First-principles data

We ran r2SCAN+rVV10 on amorphous phosphorus-selenium (11 at.% P and 89 at.% Se) (remark: a learned potential made the glass) and found that its harmonic cV at 500 K is 0.331 J/(g K) and its harmonic cV at 600 K is 0.333 J/(g K).
When amorphous Ti59Al18Zr18Si5 oxide is calculated with r2SCAN+rVV10 (remark: a learned potential made the glass), the harmonic cV at 500 K is 0.772 J/(g K) and the harmonic cV at 600 K is 0.804 J/(g K).
When a-Al₁₀.₈Si₁₀.₈Y₉.₃P₅O₆₄.₂ is calculated with r2SCAN+rVV10 (remark: a learned potential made the glass), the harmonic cV at 100 K is 0.233 J/(g K), the harmonic cV at 150 K is 0.361 J/(g K), the harmonic cV at 200 K is 0.467 J/(g K), the harmonic cV at 250 K is 0.552 J/(g K), the harmonic cV at 300 K is 0.621 J/(g K) and the harmonic cV at 400 K is 0.721 J/(g K).
We ran r2SCAN+rVV10 on a-SiC₈.₃N₀.₇ (3.096 g/cm3) (remark: a learned potential made the glass; the glass is under strong stress) and found that its harmonic cV at 500 K is 1.14 J/(g K) and its harmonic cV at 600 K is 1.29 J/(g K).
When amorphous As18S82 is calculated with r2SCAN+rVV10 (remark: a learned potential made the glass), the harmonic cV at 500 K is 0.598 J/(g K) and the harmonic cV at 600 K is 0.607 J/(g K).
When a-Zr₂₇Ti₆.₃O₆₆.₇ is calculated with r2SCAN+rVV10 (remark: a learned potential made the glass), the harmonic cV at 100 K is 0.182 J/(g K), the harmonic cV at 150 K is 0.293 J/(g K), the harmonic cV at 200 K is 0.379 J/(g K), the harmonic cV at 250 K is 0.443 J/(g K), the harmonic cV at 300 K is 0.489 J/(g K) and the harmonic cV at 400 K is 0.547 J/(g K).
We ran DFT (r2SCAN) on Ta₄P metallic glass (remark: a learned potential made the glass) and found that its harmonic cV at 100 K is 0.109 J/(g K), its harmonic cV at 150 K is 0.132 J/(g K), its harmonic cV at 200 K is 0.144 J/(g K), its harmonic cV at 250 K is 0.150 J/(g K), its harmonic cV at 300 K is 0.154 J/(g K) and its harmonic cV at 400 K is 0.159 J/(g K).
We ran r2SCAN+rVV10 on amorphous arsenic-tellurium-selenium-sulfur (17 at.% As, 13 at.% Te, 58 at.% Se and 12 at.% S) (remark: a learned potential made the glass) and found that its harmonic cV at 500 K is 0.310 J/(g K) and its harmonic cV at 600 K is 0.312 J/(g K).
When a-Si₂₀.₅La₁₂.₈Sr₃.₃O₆₃.₄ is calculated with r2SCAN+rVV10 (remark: a learned potential made the glass), the harmonic cV at 100 K is 0.209 J/(g K), the harmonic cV at 150 K is 0.300 J/(g K), the harmonic cV at 200 K is 0.370 J/(g K), the harmonic cV at 250 K is 0.425 J/(g K), the harmonic cV at 300 K is 0.470 J/(g K) and the harmonic cV at 400 K is 0.533 J/(g K).
We ran r2SCAN+rVV10 on a-Si₃₀.₂Al₄.₅O₆₁.₃N₃.₉ (remark: a learned potential made the glass) and found that its harmonic cV at 500 K is 0.974 J/(g K) and its harmonic cV at 600 K is 1.04 J/(g K).
We ran r2SCAN+rVV10 on amorphous Ta35La34Hf31 oxide (remark: a learned potential made the glass) and found that its harmonic cV at 100 K is 0.134 J/(g K), its harmonic cV at 150 K is 0.192 J/(g K), its harmonic cV at 200 K is 0.236 J/(g K), its harmonic cV at 250 K is 0.269 J/(g K), its harmonic cV at 300 K is 0.293 J/(g K) and its harmonic cV at 400 K is 0.323 J/(g K).
We ran r2SCAN+rVV10 on amorphous B42Zn40Si18 oxide (remark: a learned potential made the glass) and found that its harmonic cV at 500 K is 0.813 J/(g K) and its harmonic cV at 600 K is 0.864 J/(g K).
We ran r2SCAN+rVV10 on a-Hf₂₃.₆Al₆.₃La₅.₃O₆₄.₇ (remark: a learned potential made the glass) and found that its harmonic cV at 500 K is 0.361 J/(g K) and its harmonic cV at 600 K is 0.373 J/(g K).
We ran r2SCAN+rVV10 on amorphous germanium-antimony-tellurium-sulfur (5 at.% Ge, 13 at.% Sb, 76 at.% Te and 6 at.% S) (remark: a learned potential made the glass) and found that its harmonic cV at 100 K is 0.174 J/(g K), its harmonic cV at 150 K is 0.191 J/(g K), its harmonic cV at 200 K is 0.199 J/(g K), its harmonic cV at 250 K is 0.203 J/(g K), its harmonic cV at 300 K is 0.205 J/(g K) and its harmonic cV at 400 K is 0.207 J/(g K).
We ran DFT (r2SCAN) on cobalt-hafnium metallic glass (84 at.% Co and 16 at.% Hf) (remark: a learned potential made the glass; some cells are partly ordered) and found that its harmonic cV at 100 K is 0.190 J/(g K), its harmonic cV at 150 K is 0.247 J/(g K), its harmonic cV at 200 K is 0.275 J/(g K), its harmonic cV at 250 K is 0.289 J/(g K), its harmonic cV at 300 K is 0.298 J/(g K) and its harmonic cV at 400 K is 0.307 J/(g K).
We ran DFT (r2SCAN) on amorphous Fe68B16Si16 (remark: a learned potential made the glass) and found that its harmonic cV at 100 K is 0.236 J/(g K), its harmonic cV at 150 K is 0.344 J/(g K), its harmonic cV at 200 K is 0.411 J/(g K), its harmonic cV at 250 K is 0.454 J/(g K), its harmonic cV at 300 K is 0.481 J/(g K) and its harmonic cV at 400 K is 0.514 J/(g K).
When a-Si₂₅.₃Al₁₅.₅O₂₉.₆N₂₉.₆ is calculated with r2SCAN+rVV10 (remark: a learned potential made the glass), the harmonic cV at 100 K is 0.201 J/(g K), the harmonic cV at 150 K is 0.361 J/(g K), the harmonic cV at 200 K is 0.504 J/(g K), the harmonic cV at 250 K is 0.627 J/(g K), the harmonic cV at 300 K is 0.729 J/(g K) and the harmonic cV at 400 K is 0.880 J/(g K).
We ran r2SCAN+rVV10 on amorphous Hf89Ta11 oxide (remark: a learned potential made the glass) and found that its harmonic cV at 500 K is 0.321 J/(g K) and its harmonic cV at 600 K is 0.332 J/(g K).
We ran r2SCAN+rVV10 on a-Zn₃₇Mg₁₃O₅₀ (remark: a learned potential made the glass) and found that its harmonic cV at 500 K is 0.643 J/(g K) and its harmonic cV at 600 K is 0.661 J/(g K).
When amorphous germanium-antimony-sulfur (19 at.% Ge, 49 at.% Sb and 32 at.% S) is calculated with r2SCAN+rVV10 (remark: a learned potential made the glass), the harmonic cV at 500 K is 0.291 J/(g K) and the harmonic cV at 600 K is 0.293 J/(g K).
We ran r2SCAN+rVV10 on amorphous indium-silicon-arsenic-selenium (14 at.% In, 19 at.% Si, 7 at.% As and 60 at.% Se) (remark: a learned potential made the glass) and found that its harmonic cV at 100 K is 0.213 J/(g K), its harmonic cV at 150 K is 0.258 J/(g K), its harmonic cV at 200 K is 0.284 J/(g K), its harmonic cV at 250 K is 0.300 J/(g K), its harmonic cV at 300 K is 0.309 J/(g K) and its harmonic cV at 400 K is 0.321 J/(g K).
When amorphous germanium-antimony-selenium-sulfur (7 at.% Ge, 30 at.% Sb, 56 at.% Se and 7 at.% S) is calculated with r2SCAN+rVV10 (remark: a learned potential made the glass), the harmonic cV at 100 K is 0.206 J/(g K), the harmonic cV at 150 K is 0.241 J/(g K), the harmonic cV at 200 K is 0.257 J/(g K), the harmonic cV at 250 K is 0.266 J/(g K), the harmonic cV at 300 K is 0.271 J/(g K) and the harmonic cV at 400 K is 0.276 J/(g K).
When a-In₂₃.₇Zn₁₁.₉Al₆.₈O₅₇.₆ is calculated with r2SCAN+rVV10 (remark: a learned potential made the glass), the harmonic cV at 500 K is 0.488 J/(g K) and the harmonic cV at 600 K is 0.503 J/(g K).
When amorphous Si89Sr11 oxide is calculated with r2SCAN+rVV10 (remark: a learned potential made the glass), the harmonic cV at 500 K is 0.879 J/(g K) and the harmonic cV at 600 K is 0.935 J/(g K).